YMnSi in P4/nmm | r²SCAN | unit-cell volume 115.9 Å³ | number of atoms in the cell 6 | volume per atom 19.31 Å³
LiEu2YS4 in Pnma, No. 62 | r²SCAN | unit-cell volume 757.4 Å³ | number of atoms in the cell 32
MoW2Mn6Si3 in C2/m, No. 12 | BEEF-vdW | unit-cell volume (24 atoms) 292.8 Å³
C6H6IP in P2_1/m, No. 11 | r2SCAN+D3(BJ)-ATM | unit-cell volume (28 atoms) 379.8 Å³
GaSc7N8 in Pmm2, No. 25 | GGA-PBEsol | unit-cell volume 222.1 Å³ | number of atoms in the cell 16 | volume per atom 13.88 Å³
TiVMn2As4 in P2/m, No. 10 | r²SCAN | unit-cell volume 138.5 Å³ | number of atoms in the cell 8 | volume per atom 17.31 Å³
RhCoPt2 in R-3m, No. 166 | GGA-PBEsol | unit-cell volume (hexagonal axes, 12 atoms) 164.2 Å³
SiGe7 in P-43m, No. 215 | SevenNet-l3i5 (machine-learned potential) | unit-cell volume 186.3 Å³ | number of atoms in the cell 8 | volume per atom 23.28 Å³
LaCu4PO in Cmcm, No. 63 | GGA-PBEsol | unit-cell volume (28 atoms) 402.4 Å³ | volume per atom 14.37 Å³
thortveitite-type Cu2P2O7 | GGA-PBE | unit-cell volume (Z = 2) 259.8 Å³ | volume per atom 11.81 Å³
InGa5P3Sb3 in Cm | WC | unit-cell volume (24 atoms) 609.8 Å³
Ca2ZnO3 in Cmc2_1, No. 36 | PET-OMat-S (machine-learned potential) | unit-cell volume (24 atoms) 364.4 Å³
perovskite KMgF3 in Pm-3m | r²SCAN | unit-cell volume (Z = 1) 63.09 Å³
Sr2BiScO6 in P21/c | HSE | unit-cell volume 273.8 Å³ | number of formula units Z 2
calcite-type ScBO3 | MACE-MPA-0 (machine-learned potential) | unit-cell volume (hexagonal axes) 309.4 Å³ | number of formula units Z 6 | volume per atom 10.31 Å³
matlockite-type BaFBr | WC | unit-cell volume (Z = 2) 148.0 Å³
SnGeSi2O8 in C2, No. 5 | MACE-MPA-0 (machine-learned potential) | unit-cell volume 402.2 Å³ | number of atoms in the cell 24
Ta2P3 in P-6m2, No. 187 | mBEEF | unit-cell volume 82.81 Å³ | number of atoms in the cell 5
Ta2NbWIr in Fmm2, No. 42 | r²SCAN | unit-cell volume 335.6 Å³ | number of atoms in the cell 20 | volume per atom 16.78 Å³
Ge2As2O in Cmc2_1, No. 36 | r²SCAN | unit-cell volume 433.4 Å³ | number of atoms in the cell 20 | volume per atom 21.67 Å³
LiAgF4 in P2_1/c, No. 14 | r2SCAN+rVV10 | unit-cell volume 144.5 Å³ | number of atoms in the cell 12
Os3IrB4 in Pmm2 | r²SCAN | unit-cell volume 83.44 Å³ | number of atoms in the cell 8
HgCdSe2 in P3m1, No. 156 | PBE+D3(BJ) | unit-cell volume 117.7 Å³ | number of formula units Z 1
Mg4CuGa in I422, No. 97 | PET-MAD-S 1.6 (machine-learned potential) | unit-cell volume (12 atoms) 227.3 Å³